First-principles data

We ran DFT (PBEsol) on NbHfBaKO<sub>6</sub> [No. 216] and found that its volume of the conventional unit cell (Z = 4) is 539.9 Å³. When AsGaN<sub>2</sub> [No. 115] is calculated with PET-MAD-S 1.6 (machine-learned potential) (remark: doubtful: it relaxed to a cell whose proportions differ from the given one's by over 8%), the volume of the conventional unit cell is 102.8 Å³, the number of atoms in the cell is 8 and the volume per atom is 12.85 Å³. We ran DFT-LDA on In<sub>2</sub>AlLaO<sub>6</sub> [No. 148] and found that its volume of the conventional unit cell (hexagonal axes) is 403.8 Å³, its number of formula units Z is 3 and its volume per atom is 13.46 Å³. We ran PET-OMAD-S (machine-learned potential) on Ni<sub>2</sub>Ca<sub>5</sub>Sr<sub>3</sub>S<sub>12</sub> [No. 155] and found that its volume of the conventional unit cell (hexagonal axes, 66 atoms) is 1389 Å³. We ran PBEsol+D3 on LaFI<sub>2</sub> [No. 194] and found that its volume of the conventional unit cell (8 atoms) is 237.8 Å³. When AlTa [No. 65] is calculated with DFT (PBEsol), the volume of the conventional unit cell (Z = 2) is 65.47 Å³ and the volume per atom is 16.37 Å³. When potassium tetratitanate [No. 12] is calculated with r2SCAN meta-GGA, the volume of the conventional unit cell (Z = 4) is 797.4 Å³. We ran SevenNet-l3i5+D3(BJ) (machine-learned potential) on BiAgOS [No. 129] and found that its volume of the conventional unit cell (8 atoms) is 140.0 Å³. We ran r2SCAN meta-GGA on NaCl-type hafnium(IV) carbide and found that its volume of the conventional unit cell is 99.94 Å³, its number of atoms in the cell is 8 and its volume per atom is 12.49 Å³. When Mn<sub>7</sub>O<sub>8</sub> [No. 225] is calculated with r2SCAN+U, the volume of the conventional unit cell (60 atoms) is 679.8 Å³. We ran r2SCAN meta-GGA on PtAu [P-6m2] and found that its volume of the conventional unit cell is 33.18 Å³ and its number of atoms in the cell is 2. We ran r2SCAN meta-GGA on BaBeSi [P-6m2] and found that its volume of the conventional unit cell is 72.66 Å³ and its number of atoms in the cell is 3. We ran r2SCAN+U on CaMnAl2O6 [R-3m] and found that its volume of the conventional unit cell (hexagonal axes, 30 atoms) is 348.3 Å³. When Tl<sub>3</sub>RbBr<sub>2</sub>Cl<sub>2</sub> [No. 166] is calculated with r2SCAN+rVV10, the volume of the conventional unit cell (hexagonal axes, Z = 3) is 715.0 Å³. When Cd<sub>3</sub>Se<sub>2</sub>Te [No. 164] is calculated with DFT (PBEsol), the volume of the conventional unit cell (Z = 1) is 143.4 Å³. We ran r2SCAN+rVV10 on Th<sub>2</sub>ScTe<sub>4</sub> [No. 12] and found that its volume of the conventional unit cell (Z = 2) is 449.1 Å³ and its volume per atom is 32.08 Å³. When WTiO<sub>5</sub> [No. 26] is calculated with rev-vdW-DF2, the volume of the conventional unit cell is 211.1 Å³, the number of formula units Z is 2 and the volume per atom is 15.08 Å³. When Be<sub>2</sub>RuH<sub>6</sub> [No. 12] is calculated with r2SCAN meta-GGA, the volume of the conventional unit cell is 166.1 Å³ and the number of atoms in the cell is 18. We ran r2SCAN+D3(BJ) on Sn<sub>2</sub>SeO<sub>3</sub> [No. 166] and found that its volume of the conventional unit cell (hexagonal axes, Z = 6) is 607.4 Å³ and its volume per atom is 16.87 Å³. When theta-aluminum(III) oxide is calculated with DFT (PBEsol), the volume of the conventional unit cell (Z = 4) is 188.6 Å³ and the volume per atom is 9.431 Å³. We ran r2SCAN meta-GGA on CuCa<sub>2</sub>Ge<sub>2</sub>As [No. 156] and found that its volume of the conventional unit cell (6 atoms) is 129.4 Å³. We ran DFT (PBEsol) on InYN<sub>2</sub> [No. 166] and found that its volume of the conventional unit cell (hexagonal axes, 12 atoms) is 160.5 Å³. We ran PBE+SOC on InAu<sub>3</sub> [No. 221] and found that its volume of the conventional unit cell is 75.21 Å³ and its number of formula units Z is 1. We ran rev-vdW-DF2 on MoBr<sub>2</sub>F<sub>2</sub> [No. 65] and found that its volume of the conventional unit cell (Z = 2) is 209.0 Å³. When Ca<sub>4</sub>Se<sub>3</sub> [No. 166] is calculated with PET-OMAD-S (machine-learned potential), the volume of the conventional unit cell (hexagonal axes) is 589.4 Å³ and the number of atoms in the cell is 21. We ran r2SCAN meta-GGA on Ba2Cu2SO3 [Fmmm] and found that its volume of the conventional unit cell is 562.2 Å³ and its number of formula units Z is 4. When FeB-type titanium monoboride is calculated with DFT (PBEsol), the volume of the conventional unit cell is 83.22 Å³ and the number of atoms in the cell is 8. When AgRbSiCl<sub>6</sub> [No. 149] is calculated with r2SCAN meta-GGA, the volume of the conventional unit cell (9 atoms) is 264.3 Å³. When CrMg3 [I4/mmm] is calculated with DFT (PBEsol), the volume of the conventional unit cell is 318.4 Å³, the number of formula units Z is 4 and the volume per atom is 19.90 Å³. We ran PET-OMat-S (machine-learned potential) on Au<sub>3</sub>RbPI [No. 156] and found that its volume of the conventional unit cell is 209.2 Å³ and its number of formula units Z is 1. When Hg<sub>4</sub>SSe<sub>2</sub>Te [No. 25] is calculated with MACE-MPA-0 (machine-learned potential), the volume of the conventional unit cell is 252.2 Å³ and the number of formula units Z is 1. When PtGaSn [F-43m] is calculated with r2SCAN meta-GGA, the volume of the conventional unit cell is 239.9 Å³ and the number of formula units Z is 4.